Computed values

Q: What does PBEsol, Reuss's bound at 300 K give for cubic Li5Pt6P6 in Im-3m?
A: The bulk modulus in the Reuss approximation at 300 K calculated with the PBEsol functional is 87.6 GPa.

Task: estimate the PET-OMAD-S (machine-learned potential) result for HfTa3C4 in Pm-3m.
Answer: modulus of rigidity (Hill average) 161.2 GPa, VRH-averaged elastic modulus E 407.9 GPa, maximum zone-centre phonon frequency ω_max of the modelled cell 658.3 1/cm, mixing energy relative to TaC and HfC in the Fm-3m structure -23.20 meV per atom, Poisson's ratio νH in the Hill approximation 0.265 and vL (polycrystal) 5.949 km s⁻¹

Q: What does GGA-PBE give for Na2Pt in P6/mmm?
A: The enthalpy of formation is -0.13 eV per atom.

Q: What does GGA-PBEsol give for orthorhombic BST50 in Amm2 (+3% biaxial strain in the (001) plane, other dimensions held)?
A: The elastic strain energy is 24.24 meV per atom and the direction-averaged in-plane stress σip (positive for tension) is 10.05 GPa.